Calculated properties

[PET-OMAD-S (machine-learned potential)] SnWS2TeSe in P3m1 (remark: doubtful: it includes the strain energy of another functional's geometry): energy of mixing from SnWS2Se2 and SnWS2Te2 in the P3m1 structure = 42.26 meV/atom
[MACE-MPA-0 (machine-learned potential)] zinc-blende ZnSe in #216: formation energy = -0.73 eV/atom [experiment: formation enthalpy -163.2 kJ/mol (zincblende, 300 K)]
[HSE06] Te3O8 in #5: theoretical least direct gap = 3.24 eV
[HSE06@PBE] W3MoO12 in #75, -1.5% (001) biaxial strain, out-of-plane dimension fixed: theoretical band gap = 2.49 eV
[PBE] vacancy-ordered double perovskite Cs2HfBr6 in #225: density = 4.33 g/cm³, energy above competing phases = -78 meV/atom, cohesive energy = 3.49 eV/atom
[PBE+D3(BJ)] Sn3GeSe8 in P2/m, sheet, 1 layer: surface electron affinity = 5.39 eV
[r²SCAN linear response] CsYCoS3 in Cmcm: magnon bandwidth by linear response = 30 meV, Curie-Weiss temperature by linear response = -166 K, magnon speed by linear response = 17.8 km/s
[PBEsol] GaAl2P2Sb in #156, +3% uniaxial strain parallel to [0001]: lowest optical phonon at the zone centre (negative if imaginary) = 60.03 cm⁻¹